## Ti2Pd2InSb in I-42d
DFT-r2SCAN results
vibrational Helmholtz free energy at 50 K: 31 meV/atom
vibrational Helmholtz free energy at 100 K: 27 meV/atom
vibrational Helmholtz free energy at 200 K: 9 meV/atom
vibrational Helmholtz free energy at 298 K: -21 meV/atom
vibrational Helmholtz free energy at 600 K: -153 meV/atom
vibrational Helmholtz free energy at 1000 K: -389 meV/atom

## BaNiIrO6 in P312
r²SCAN+U results
Curie–Weiss temperature: -54 K

## Ag2CuN4O12 in P-1, triclinic
DFT-r2SCAN results
effective mass of electrons at an angle of 9° to [1−11]: 19 m_e

## InAt in Cmcm, orthorhombic
DFT-HSE06 results
calculated energy gap: 1.0 eV

## Ir5La8Ba in C2/m, monoclinic
DFT-r2SCAN results
mean atoms-in-molecules (AIM) basin volume for Ba: 53.2 Å^3
mean atoms-in-molecules (AIM) basin volume for La: 31.2 Å^3
mean atoms-in-molecules (AIM) basin volume for Ir: 34.6 Å^3

## CuBa2AsP in Cmc2_1, orthorhombic
r²SCAN+rVV10 results
closest Cu–P contact distance: 2.29 Å
closest Cu–As contact distance: 2.39 Å
closest Ba–P contact distance: 3.17 Å

## K4PbF6 in R-3c
DFT-HSE06 results
electronic contribution to the dielectric constant: 2.13
index of refraction (n): 1.46
birefringence: 0.021
below-bandgap Fresnel reflectance: 0.035
electronic contribution to the polarizability: 13.9 Å³ per formula unit

## CuZr2Sc in I4/mmm, tetragonal
DFT-r2SCAN results
maximum ρλ over the transport axes: 18.5 ×10⁻¹⁶ Ω m²
spin polarization of the current: 0.0 %